According to DFT-r2SCAN, LiYbSb (Pnma) has a perceptual lightness L* of 65, a CIELAB a* (+ red, − green) of -1, a color parameter b* of -7 and a CIELAB chroma of 7.

According to DFT (LDA), GaB3As3Sb (Cm) (remark: doubtful: it includes the strain energy of another functional's geometry) has a formation enthalpy of 0.22 eV atom⁻¹.

According to HSE06 + SOC, holes in Pt9Cu3B5 (P-62m) has a S at carrier concentration 1e+18 cm⁻³ and T = 300 K of -12 μV/K, a S at carrier concentration 1e+19 cm⁻³ and T = 300 K of -12 μV/K, a S at carrier concentration 1e+20 cm⁻³ and T = 300 K of -12 μV/K and a S at carrier concentration 1e+21 cm⁻³ and T = 300 K of -10 μV/K.

At the DFT-r2SCAN level, reidite-type hafnium silicate(101) surface (terminated by O over Si, O, O and HfO) shows a filled surface-state level above E_v of 0.80 eV and a direction-averaged surface stress (tensile positive) of -1.4 N/m.

According to DFT-r2SCAN, MgCdInAsSe2 (P3m1) has a ρ of 4.80 g/cc and a cohesive energy of 3.04 eV atom⁻¹.

According to DFT-PBEsol, W2Mo (Cmcm) (under biaxial strain of +2.4% in the (001) plane) has a D(E) averaged from about 0.2 eV below to about 0.2 eV above E_F of 0.515 states/eV per atom, an energy relative to the unstrained structure of 27.32 meV per atom and an average in-plane stress (tensile positive) of 11.15 GPa.

At the r²SCAN+rVV10 shifted to the HSE06 gap level, MgHgSn2P4 (I-4) shows a long-wavelength refractive index of 3.17, an electronic part of the relative permittivity (ε_el) of 10.0, an index of refraction at 589 nm of 3.75, a static electronic birefringence of 0.010, a double refraction for 589 nm light of 0.004 and a photon energy at which the direct absorption coefficient reaches 1 μm⁻¹ of 1.40 eV.

At the DFT-r2SCAN level, Zn2PtO4 (P4322) (absolute temperature 300 K) shows a cubic anharmonicity of the forces at classical thermal amplitudes as a percentage of the harmonic term of 15, a four-phonon percentage of the total scattering rate of heat-carrying phonons of 5 and a percentage contribution of tunneling to thermal conductivity of 2.

At the DFT-r2SCAN level, the Cu-S pair (Cu(i)–S(O)) in α-quartz silica (P3221) shows an E_bind (isolated defects minus complex) for (S(O)-Cu(i))• from S(O)× + Cu(i)• of 0.50 eV.

According to r²SCAN with HSE06 band edges, a Ti monovacancy (V(Ti)) in half-Heusler titanium cobalt antimonide has a number of singly occupied orbitals in the -1 charge state of 3, a number of singly occupied orbitals in the -3 charge state of 1 and a number of singly occupied orbitals in the -4 charge state of 0.00.

According to DFT-r2SCAN, FeNiSb4 (P2/m) has a ⟨V_Bader⟩(Fe) of 13.2 Å³, a ⟨V_Bader⟩(Ni) of 13.8 Å³ and a ⟨V_Bader⟩(Sb) of 24.4 Å³.

According to r²SCAN+rVV10, amorphous Sn42Si24Zr20In14 oxide (remark: a learned potential made the glass) has an electronic contribution to the dielectric constant of 3.87 and a static relative permittivity of 13.7.

According to r²SCAN+rVV10, Ca7Tl2AlO2(010) surface (Amm2) has a WF of 2.98 eV.

According to DFT-PBEsol, a film, in (100) orientation, of ZrNb2C2 (roughly 10 angstroms thick, using the ordered phase's crystallographic axes, outermost carbon atoms replaced by germanium) has a mean distance to the closest neighbouring atom of 2.253 Å, a thickness d from the bottommost to the topmost atom of 9.835 Å and a nearest-neighbor distance between a substituted site and the rest of the film of 2.634 Å.

At the DFT-r2SCAN level, NiMn2S4 (Fd-3m) (remark: metallic, and in good metals electrons carry most of the heat) shows a Pugh ratio (K/G) of 1.93, a longitudinal sound velocity of 5.59 km/s, a transverse speed of sound of 3.09 km/s, a mean sound speed of 3.45 km/s, a Debye temperature of 400 K and a κ_min of 1.0 W/(m·K).

At the r²SCAN + SOC level, K2NiAs2 (Cmcm) (remark: The undoped crystal's own electrons and holes change the coefficient by 10 μV/K or more up to 10¹⁸ per cm³ at 300 K, up to 10²⁰ at 600 K and up to 10²⁰ at 900 K, and the second set's often at heavier doping and lower temperature too. Those values, of which some even have their sign reversed, hang on the gap, and on giving electrons and holes the same relaxation time. r2SCAN usually makes a gap too narrow. HSE06 gives these bands a gap of 1.41 eV) shows a Seebeck tensor component S_aa at 300 K without doping of -672 μV/K, a Seebeck tensor component S_aa at 600 K without doping of -423 μV/K, a Seebeck tensor component S_aa at 900 K without doping of -350 μV/K, an undoped b-axis Seebeck coefficient at 300 K of -410 μV/K, an undoped b-axis Seebeck coefficient at 600 K of -387 μV/K and an undoped b-axis Seebeck coefficient at 900 K of -351 μV/K.